Computed values

Task: estimate the r2SCAN result for InAuHo (No. 189).
Answer: colour CIELAB (L*) 80, colour CIELAB (a*) -2, colour CIELAB (b*) 9 and colour CIELAB (C*) 9

Task: estimate the r2SCAN result for Os3UCe2 (No. 166).
Answer: colour CIELAB (L*) 80, colour CIELAB (a*) 0.00, colour CIELAB (b*) -2 and colour CIELAB (C*) 2